With PBEsol + SOC, we obtain for YHfPd4Al2 (P-6m2) a plasma energy (a) of 5.2 eV and a plasma energy (c) of 3.4 eV.
With HSE06, we obtain for an oxygen-site vacancy (V_O) in tetragonal PbTiO3 (1b site (0.5, 0.5, 0.84)) (remark: further charges may be stable) an emission width at 300 K (hole capture at charge +1) of 0.75 eV.
With rev-vdW-DF2, we obtain for Mo2VS6 (C2/m, no. 12) a mean distance from the S site to its 3 nearest neighbours of 2.406 Å.
With r2SCAN, we obtain for Cu2InGaS4 (I-42m) a rms displacement at 298 K (S, c) of 0.091 Å and a rms displacement at 298 K (S, perpendicular to c) of 0.095 Å.
With r2SCAN, we obtain for Zr2TaNbGe2 (Immm, no. 71) a colour CIELAB (L*) of 79, a colour CIELAB (a*) of -3, a colour CIELAB (b*) of 6 and a colour CIELAB (C*) of 7.
With r²SCAN+U, we obtain for Li4Nb3V3Sb2O16 (Cm) a mean Bader basin volume (Li) of 3.4 Å³, a mean Bader basin volume (Nb) of 9.5 Å³, a mean Bader basin volume (V) of 8.4 Å³, a mean Bader basin volume (Sb) of 17.1 Å³ and a mean Bader basin volume (O) of 14.5 Å³.
Calculations on Ba2Zn3In4Sn (P-4m2, no. 115) with r2SCAN yield a volume of 27 Å³/atom.
Calculations on KRbS (P42/mmc) with PET-OMAD-S (machine-learned potential) yield a lowest optical phonon at the zone centre (negative if imaginary) of 56.88 cm⁻¹.
Calculations on ordered Ta0.25Nb0.75S2 (Imm2, no. 44) (pressure: 3 GPa) with r²SCAN+D3(BJ) yield a density of states within about 0.4 eV of the Fermi level of 0.644 states/eV per atom.
With r2SCAN, we obtain for Ti6CoZn5 (Immm, no. 71) a net magnetic moment of 0.0 μB/atom.
With r2SCAN, we obtain for La4ScIn3 (I4/mmm, no. 139) a states at the Fermi level per eV per atom of its element (La 5d) of 0.94, a states at the Fermi level per eV per atom of its element (La 4f) of 0.11, a states at the Fermi level per eV per atom of its element (Sc 3d) of 1.45, a states at the Fermi level per eV per atom of its element (In 5s) of 0.041 and a states at the Fermi level per eV per atom of its element (In 5p) of 0.37.
With r2SCAN, we obtain for Ca3Ir4Si4(110) surface (I-43m, no. 217) (outermost layer Ir, subsurface Si) a work function of 3.9 eV.
Calculations on Lu2GeO5 (C2/c, no. 15) with r2SCAN yield an electron Frohlich coupling of 1.99, an electron polaron binding of 122 meV, an electron polaron mass of 0.61 m_e and a mean longitudinal polar phonon of 60 meV.
Calculations on Sc2MoO6 (P4_2/mnm, no. 136) with r²SCAN shifted to the HSE06 gap yield an onset of direct absorption at 1 per μm of 3.49 eV, a calculated onset above band gap of 0.40 eV, an onset of direct absorption at 10 per μm of 3.66 eV, a direct absorption at 589 nm of 0.00 per μm and an efficiency of an ideal solar cell 0.5 μm thick by direct absorption of 1.6 %.
With r2SCAN, we obtain for Zr4Ga2S (C2/m) (remark: metallic, and in good metals electrons carry most of the heat) an electronic thermal conductivity by Wiedemann Franz at 300 K of 16 W/(m K), a bulk over shear modulus of 2.15, a longitudinal sound speed of 5.53 km/s, a transverse sound speed of 2.97 km/s, a mean sound speed of 3.31 km/s, a Debye temperature of 366 K and a minimum lattice thermal conductivity of 0.88 W/(m K).
With HSE06, we obtain for interstitial Be in Be2SeS (I-42d) (remark: further charges may be stable) a transition level above valence band (+2/0) of 2.80 eV and a transition level below conduction band (+2/0) of 0.90 eV.